LiSr2Cu2O2Se2 (I4/mmm) by r2SCAN+rVV10 → magnetic moment 0.00 μB per formula unit
GePt3Sm (P4/nmm, tetragonal) by DFT (r2SCAN) (remark: 4f moments left out) → total magnetic moment 0.00 μB/formula unit
red mercuric iodide by r2SCAN+rVV10 → total magnetic moment 0.00 μB/formula unit
NiO3Sc (R3, rhombohedral) by r2SCAN+U → magnetic moment per formula unit 1.0 μB
AlFe2Pd5 (Pbam, orthorhombic) by DFT (r2SCAN) → M_tot 0.00 μB per formula unit
H14K2Zr3 (R-3m, rhombohedral) by DFT-PBE → magnetic moment per formula unit 0.00 μB
SbSnV6 (Pm-3, cubic) by DFT (r2SCAN) → total magnetic moment per formula unit 0.00 μB
CrNTi2 (R-3m, rhombohedral) by DFT-PBEsol (remark: another spin order may be lower) → total magnetic moment per formula unit 0.99 μB
Nb4O6Sr (P4/mmm, tetragonal) by DFT (r2SCAN) → net moment per formula unit 0.00 μB
Ca2FGa2N2Na (P4/nmm, tetragonal) by DFT (r2SCAN) → total magnetic moment per formula unit 0.00 μB
Cl5CsLi3Na (Pmc21, orthorhombic) by DFT (r2SCAN) → magnetic moment 0.00 μB per formula unit
Ag2F5OV (P31, trigonal) by DFT (r2SCAN) → total spin moment 0.00 μB per formula unit
O5Ta2Zn (P1, triclinic) by DFT (r2SCAN) → total magnetic moment per formula unit 0.00 μB
Pd2PtV (P4/mmm, tetragonal) by hybrid DFT (HSE06) (remark: other calculations of this phase find no net moment) → total magnetic moment per formula unit 1.41 μB
MnO8Tc3 (P2, monoclinic) by DFT (r2SCAN) → total spin moment per formula unit 0.00 μB
Y2Ag2Cd (I4/mmm) by DFT-PBE → total magnetic moment 0.00 μB per formula unit
P3Pb4 (R-3m, rhombohedral) by r2SCAN+rVV10 → net moment 0.00 μB/formula unit
CdO10Pb6Te (C2221, orthorhombic) by DFT (r2SCAN) → magnetic moment 0.00 μB/formula unit
Ti4MnIn2Al (P4/mmm) by DFT (r2SCAN) → magnetic moment 0.00 μB per formula unit
BaCl5K3 (Pmm2, orthorhombic) by DFT (r2SCAN) → magnetic moment 0.00 μB/formula unit
Ge2PPd8 (C2/m, monoclinic) by DFT (r2SCAN) → M_tot 0.00 μB per formula unit
PTcZr (P-62m, hexagonal) by DFT-PBEsol → M_tot 0.00 μB per formula unit
α-zirconium nitride iodide by rev-vdW-DF2 → magnetic moment 0.00 μB/formula unit
GaAl2BO6 (Pnma) by DFT (r2SCAN) → total magnetic moment per formula unit 0.00 μB